First-principles data

r²SCAN+DMFT at 600 K with no U on the anions, paramagnetic, from the conductivity under 0.5 eV predicts that Ti$_{2}$ON [P4/mmm] has a DMFT plasma frequency from the optical conductivity below 0.5 eV of 7.18 eV.